RbNaZn2Sb2 (space group P-3m1, no. 164); DFT (r2SCAN); cell volume V: 176.7 Å³; number of formula units Z: 1; volume per atom: 29.45 Å³
Li6TaBiO8 (space group Fmm2, no. 42); PET-OMat-S+D3(BJ) (machine-learned potential); cell volume V (128 atoms): 1240 Å³; volume per atom: 9.690 Å³
Mn2Fe5 (space group P-1, no. 2); DFT (r2SCAN); cell volume V (Z = 2): 173.3 Å³
Ru3Zn (space group Pmma, no. 51); DFT (LDA); cell volume V: 104.0 Å³; number of formula units Z: 2; volume per atom: 13.00 Å³
HgZn3S4 (space group Amm2, no. 38); Stillinger-Weber (force field); cell volume V: 338.9 Å³; number of atoms in the cell: 16
Al2Mo3W2 (space group R-3m, no. 166); r²SCAN+D3(BJ); cell volume V (hexagonal axes): 321.0 Å³; number of formula units Z: 3
Ba2SrSn6 (space group P-31m); DFT (r2SCAN); cell volume V (Z = 1): 315.2 Å³
Th2BeAl2Ge (space group Imm2, no. 44); DFT (r2SCAN); cell volume V (Z = 2): 258.0 Å³; volume per atom: 21.50 Å³